{"formula": "C₁₂H₁₂CoN₄O₄", "sg": "C2/c", "xc": "r2SCAN+rVV10", "ΔHf [eV atom⁻¹]": -0.33}
{"formula": "Cd2HgS3", "sg": "I4/mmm", "xc": "r²SCAN", "remark": "doubtful", "ΔHf [eV atom⁻¹]": -0.48}
{"formula": "C₂Cs₂F₃KO₆Pb₂PoSr", "sg": "P3m1", "xc": "r²SCAN", "ΔHf [eV atom⁻¹]": -2.10}
{"formula": "MgS₂Zn", "sg": "P4̄m2", "xc": "r2SCAN+rVV10", "ΔHf [eV atom⁻¹]": -1.29}
{"formula": "rock-salt manganese mononitride", "xc": "r²SCAN", "ΔHf [eV atom⁻¹]": -0.59}
{"formula": "Nb₂RuTa", "sg": "P4/mmm", "xc": "r²SCAN", "ΔHf [eV atom⁻¹]": -0.23}
{"formula": "lithium aluminum selenide", "sg": "I4̄2d", "xc": "WC", "remark": "doubtful: it includes the strain energy of another functional's geometry", "ΔHf [eV atom⁻¹]": -1.07}
{"formula": "tin sesquioxide", "sg": "R3̄", "xc": "HSE06", "ΔHf [eV atom⁻¹]": -1.47}
{"formula": "HfO₆Pb₂Sn", "sg": "Fm3̄m", "xc": "rSCAN", "remark": "doubtful: it includes the strain energy of another functional's geometry", "ΔHf [eV atom⁻¹]": -2.23}
{"formula": "B₄HfSc", "sg": "P6/mmm", "xc": "PBEsol", "ΔHf [eV atom⁻¹]": -1.00}
{"formula": "Ca2PtO4", "sg": "Cmmm", "xc": "WC", "remark": "doubtful: it includes the strain energy of another functional's geometry", "ΔHf [eV atom⁻¹]": -2.07}
{"formula": "Li2B3O2N2F", "sg": "Cmc21", "xc": "r²SCAN", "ΔHf [eV atom⁻¹]": -2.12}
{"formula": "BiFr₂SbSr₂", "sg": "P4mm", "xc": "r2SCAN+rVV10", "ΔHf [eV atom⁻¹]": -0.93}
{"formula": "scandium(III) selenide", "sg": "P3̄m1", "xc": "HSE06+D3(BJ)", "remark": "doubtful: it includes the strain energy of another functional's geometry", "ΔHf [eV atom⁻¹]": -1.93}
{"formula": "CaLaOP", "sg": "R3̄m", "xc": "PBEsol", "ΔHf [eV atom⁻¹]": -2.10}
{"formula": "AgCe₂CuO₂S₂", "sg": "P2₁/m", "case": "superlattice period 2 + 2", "xc": "MACE-MPA-0 (machine-learned potential)", "ΔHf [eV atom⁻¹]": -2.00}
{"formula": "AlGaIr₂", "sg": "Fm3̄m", "xc": "PBEsol", "ΔHf [eV atom⁻¹]": -0.65}
{"formula": "Bi₂Pt₃Sb", "sg": "Cmcm", "xc": "r2SCAN+rVV10", "ΔHf [eV atom⁻¹]": -0.32}
{"formula": "Fe2Rh3Ge", "sg": "P-3m1", "xc": "SevenNet-l3i5 (machine-learned potential)", "ΔHf [eV atom⁻¹]": -0.29}
{"formula": "RbUTeSe", "sg": "R3m", "xc": "r2SCAN+rVV10", "ΔHf [eV atom⁻¹]": -1.40}
{"formula": "SrAu2Ga3", "sg": "C2/m", "xc": "r²SCAN", "ΔHf [eV atom⁻¹]": -0.49}
{"formula": "AgCrRh₂", "sg": "P4/mmm", "xc": "r²SCAN", "remark": "doubtful: a missing or small moment may come from starting with too little spin, or none", "ΔHf [eV atom⁻¹]": 0.11}
{"formula": "Cs2SrCaI6", "sg": "Fm-3m", "xc": "r2SCAN+rVV10", "ΔHf [eV atom⁻¹]": -1.84}
{"formula": "MgSi", "sg": "Pnma", "xc": "r²SCAN", "ΔHf [eV atom⁻¹]": -0.04}